First-principles data

Crystal & Symmetry & Theory & Remark & Result \\
\hline
Li2WSiN4 & No. 82 & r²SCAN & - & E_form -0.95 eV atom⁻¹ \\
MgNbSe3 & P-1 & r²SCAN+rVV10 & - & largest local moment 0.53 μB; magnetization 0.00 T; magnitude of the spin polarization at the Fermi level 0.00 %; energy of the lowest non-ferromagnetic order relative to the ferromagnetic state -5 meV per magnetic atom \\
Ba2Mg5Zn5 & No. 47 & r²SCAN & - & phonon energy ħω below which 50% of the resistivity ρ(77 K) arises 9.2 meV \\
BaCoTeO5 & No. 15 & r²SCAN+U & - & atomic volume 14.5 Å^3/atom \\
Mg3RhIn & C2/m & r²SCAN & - & electric field gradient V_zz at Rh 2.97 ×10²¹ V/m²; EFG asymmetry parameter η at the Rh site 0.80; electric field gradient V_zz at In -10.7 ×10²¹ V/m²; EFG asymmetry parameter η at the In site 0.45; magnitude of the In quadrupole coupling constant 199 MHz; highest In NQR frequency 32.6 MHz \\
MgWN2 & P21/m & r²SCAN & - & magnetic moment per atom 0.00 Bohr magnetons per atom \\
BaHo2NiO5 & No. 71 & HSE06 & 4f levels left out & calculated E_g^dir 3.88 eV \\
a-Al0.7Zr0.3O1.65/GaN stack & - & r²SCAN & a learned potential made the glass & ρ (insulator) 3.71 g/cm^3; ion-clamped dielectric constant of the insulator 3.22 \\